DFT results

crystal & symmetry & method & result \\
\hline
NaPbO(AsO4) & C2/c & r2SCAN meta-GGA & hole mass (at 19° from c) 2.2 m_e; hole mass (at 19° from the normal to the bc plane) 4.5 m_e; hole mass (along b) 10 m_e \\
As$_{5}$Rh$_{5}$V$_{4}$ & I$\bar{4}$, tetragonal & r2SCAN meta-GGA & hole mass (in the ab plane) 3.2 m_e; hole mass (along c) 1.1 m_e \\
AgAuBr$_{2}$F$_{3}$ & P$\bar{1}$, triclinic & r2SCAN meta-GGA & hole mass (at 3° from a) 0.32 m_e; hole mass (at 13° from [011]) 2.9 m_e; hole mass (at 14° from [01−1]) 21 m_e \\
Mn2GeO4 & Imma & r2SCAN+U & hole mass (along a) 1.1 m_e; hole mass (along b) 2.8 m_e \\
Mg8ZnN6 & P63/mcm & r2SCAN meta-GGA & hole mass (in the ab plane) 1.2 m_e \\
BaCdSb & C2/m, monoclinic & r2SCAN+rVV10 & hole mass (at 19° from [10−1]) 0.41 m_e; hole mass (along b) 0.73 m_e; hole mass (at 7° from [101]) 1.8 m_e \\
Br$_{6}$CsGePm & P312, trigonal & r2SCAN+rVV10 & hole mass (in the ab plane) 6.3 m_e; hole mass (along c) 23 m_e \\
ordered Cs$_{0.5}$K$_{0.5}$TlCl$_{4}$ & I$\bar{4}$, tetragonal & r2SCAN+rVV10 & hole mass (in the ab plane) 8.9 m_e; hole mass (along c) 26 m_e \\
In$_{2}$Se$_{4}$Zn & I$\bar{4}$, tetragonal & r2SCAN+rVV10 & hole mass (in the ab plane) 0.65 m_e; hole mass (along c) 0.78 m_e \\
NaClO$_{4}$·H$_{2}$O & C2/c, monoclinic & r2SCAN meta-GGA & hole mass (along b) 3.5 m_e; hole mass (at 19° from the normal to the bc plane) 15 m_e \\
AgCr$_{2}$O$_{6}$ & P$\bar{1}$, triclinic & r2SCAN+U & hole mass (at 3° from c) 1.4 m_e; hole mass (at 5° from [1−10]) 7.1 m_e; hole mass (at 20° from [110]) 13 m_e \\
Na2Sr2MoO6 & C2/m & r2SCAN meta-GGA & hole mass (along b) 6.1 m_e; hole mass (at 2° from the normal to the bc plane) 6.5 m_e; hole mass (at 2° from c) 24 m_e \\
Ge$_{2}$MgO$_{6}$Sr & C2/c, monoclinic & r2SCAN meta-GGA & hole mass (at 17° from a) 2.0 m_e; hole mass (along b) 5.0 m_e; hole mass (at 17° from the normal to the ab plane) 6.8 m_e \\
Cs4Au2BiP & Amm2 & r2SCAN+rVV10 & hole mass (along b) 0.80 m_e; hole mass (along a) 1.6 m_e; hole mass (along c) 3.6 m_e \\
O$_{12}$PdRb$_{2}$Te$_{3}$ & R$\bar{3}$m, rhombohedral & r2SCAN meta-GGA & hole mass (in the ab plane) 5.0 m_e; hole mass (along c) 2.3 m_e \\
HMnNO & R3m, rhombohedral & r2SCAN+rVV10 & hole mass (in the ab plane) 4.0 m_e; hole mass (along c) 37 m_e \\
PbTcO4F & C2/m & r2SCAN+rVV10 & hole mass (at 11° from [101]) 1.2 m_e; hole mass (along b) 1.4 m_e; hole mass (at 6° from [10−1]) 1.6 m_e \\
Rb2KSbF6 & R3 & r2SCAN meta-GGA & hole mass (in the ab plane) 14 m_e; hole mass (along c) 12 m_e \\
Pb2PdBr6 & P21/c & r2SCAN+rVV10 & hole mass (at 7° from the normal to the ab plane) 2.2 m_e; hole mass (along b) 5.1 m_e; hole mass (at 7° from a) 14 m_e \\
TlAgMg2S4 & I-42m & r2SCAN meta-GGA & hole mass (in the ab plane) 1.1 m_e; hole mass (along c) 2.1 m_e \\
Ni2Co3Te3O16 & Cm & r2SCAN+U & hole mass (along a) 1.7 m_e; hole mass (along b) 8.9 m_e \\
InLi$_{2}$S$_{4}$Sb & P2/m, monoclinic & r2SCAN meta-GGA & hole mass (along b) 0.40 m_e; hole mass (at 14° from [101]) 0.55 m_e; hole mass (at 14° from [10−1]) 2.1 m_e \\
BrGaHgSe & P3m1, trigonal & r2SCAN+rVV10 & hole mass (in the ab plane) 0.60 m_e; hole mass (along c) 1.0 m_e \\
LaN$_{4}$SrTc & P2$_{1}$/m, monoclinic & r2SCAN meta-GGA & hole mass (at 11° from [10−1]) 6.3 m_e; hole mass (along b) 6.6 m_e; hole mass (at 20° from [101]) 8.5 m_e \\